Calculations on ZrNb₂C₂ [P3̄m1, no. 164] with r2SCAN meta-GGA yield a magnetic moment per formula unit of 0.00 μB.
Calculations on MnFe₂IrSi₂ [P3̄m1, no. 164] with DFT (PBE) yield a magnetic moment of 0.00 μB per formula unit.
With r2SCAN+rVV10, we obtain for P₂Se₃ [C2/m, no. 12] a net magnetic moment of 0.00 μB per formula unit.
With r2SCAN+U, we obtain for PbCuHgO4 [Imma] a magnetic moment of 0.00 μB per formula unit.
With r2SCAN meta-GGA, we obtain for Ti₄NbTe₄ [I4/m, no. 87] a net magnetisation per formula unit of 0.00 μB.
With r2SCAN+rVV10, we obtain for CdAl₁₂O₁₉ [P6₃/mmc, no. 194] a total spin moment of 0.00 μB per formula unit.
With PBE+D3, we obtain for Heusler Ni₂NbAl a total magnetic moment of 0.00 μB/formula unit.
With WC, we obtain for MoMnNi₂ [P4/mmm, no. 123] (remark: not the ground state) a net magnetic moment of 3.90 μB/formula unit.
Calculations on Cr₂O₃ [P2₁2₁2₁, no. 19] with r2SCAN+U yield a magnetic moment of 0.00 μB/formula unit.
Calculations on Sr₃As₂O₆ [R3̄c, no. 167] with r2SCAN meta-GGA yield a magnetic moment per formula unit of 0.00 μB.
With HSE06 hybrid DFT, we obtain for Li5In2VS8 [P-42m] a net magnetisation per formula unit of 0.00 μB.
With DFT (PBEsol), we obtain for Sm2NiSnO6 [P4/mmm] (remark: another spin order may be lower) a total magnetic moment of 10.56 μB/formula unit.
Calculations on NaSrBP₂O₈ [Cc, no. 9] with r2SCAN meta-GGA yield a net magnetic moment of 0.00 μB/formula unit.
With r2SCAN+U, we obtain for BaMn2(AsO4)2 [R-3] a net moment of 0.00 μB/formula unit.
With HSE06 hybrid DFT, we obtain for CsCl-type TmAu [Pm3̄m, no. 221] (remark: other calculations of this phase find no net moment) a magnetic moment of 1.58 μB/formula unit.
Calculations on GdAgS₂ [R3m, no. 160] with DFT-LDA (remark: another spin order may be lower) yield a net magnetisation of 7.00 μB per formula unit.
Calculations on ZnIn₂TeS₃ [Pm, no. 6] with r2SCAN+rVV10 yield a net magnetic moment of 0.00 μB/formula unit.
With r2SCAN meta-GGA, we obtain for BaSnO₂ [Cc, no. 9] a magnetic moment of 0.00 μB/formula unit.
With r2SCAN meta-GGA, we obtain for Fe4Al3B2 [P4/mmm] a magnetic moment of 0.00 μB/formula unit.
With r2SCAN+U, we obtain for Na₄CoPoO₆ [P2/c, no. 13] a total magnetic moment per formula unit of 3.0 μB.
Calculations on PdIn [P6/mmm] with r2SCAN+rVV10 yield a net moment per formula unit of 0.00 μB.
Calculations on BaSr2Co3O6 [C2] with HSE06 hybrid DFT (remark: another spin order may be lower) yield a total spin moment per formula unit of 9.0 μB.
With r2SCAN+U, we obtain for V₂OF₄ [C2/c, no. 15] a net moment of 0.00 μB/formula unit.
With r2SCAN+rVV10, we obtain for ZnIn₂S₄ [I4̄, no. 82] a magnetic moment of 0.00 μB per formula unit.